Simulation summary

HSE06 hybrid DFT gives GeBiSbSe4 (Cm) (remark: doubtful: it includes the strain energy of another functional's geometry) a configurational energy relative to the ordered Pm structure containing 67% unlike pairs of 2.172 meV atom⁻¹.